## trigonal Sc5FePo6 [P-31m]
DFT (PBEsol) results
remark: not the ground state
net moment per formula unit: 3.07 μB

## trigonal TiH [P-3m1]
DFT (r2SCAN) results
magnetic moment: 0.00 μB per formula unit

## rutile-type CoF2
PW91+U results
remark: other calculations of this phase find no net moment
net magnetic moment: 3.0 μB/formula unit

## monoclinic Fe3NiB4 [Cm]
r2SCAN+rVV10 results
remark: another spin order may be lower
M_tot: 4.85 μB per formula unit

## RuPdAl2 [Pmma]
DFT (r2SCAN) results
net moment: 0.00 μB/formula unit

## orthorhombic Mn2ZrSe4 [Cmmm]
r2SCAN+rVV10 results
net moment: 0.00 μB/formula unit

## Mg2Mo3O8 [P63mc]
DFT (r2SCAN) results
total magnetic moment per formula unit: 0.00 μB

## AgCo2AsO4 [Pmn21]
PBE+U results
total spin moment: 0.00 μB per formula unit

## rhombohedral CdPtCl6 [R3]
r2SCAN+rVV10 results
M_tot: 0.00 μB per formula unit

## ThRuTe [F-43m]
DFT (r2SCAN) results
total spin moment: 0.00 μB per formula unit

## rhombohedral SrNiSb2O6 [R3]
PBEsol+SOC results
remark: another spin order may be lower
M_tot per f.u.: 2.00 μB

## tetragonal Pd5Cu2In2 [P4/mmm]
DFT (r2SCAN) results
total magnetic moment: 0.00 μB/formula unit